Simulation summary

compound & symmetry & functional & result \\
\hline
AuSbO & P$\bar{1}$ & r2SCAN+rVV10 & cell volume (72 atoms) 1377 Å³ \\
SnGe$_{3}$ & R3m & PET-MAD-S 1.6 (machine-learned potential) & unit cell volume (hexagonal axes, 12 atoms) 313.6 Å³ \\
MoMnCo$_{21}$B$_{6}$ & F$\bar{4}$3m & r2SCAN meta-GGA & volume of the conventional unit cell 1129 Å³; number of formula units Z 4; volume per atom 9.730 Å³ \\
SrYCuTeS2 & Cmcm & r2SCAN+rVV10 & volume of the conventional unit cell (Z = 4) 609.6 Å³ \\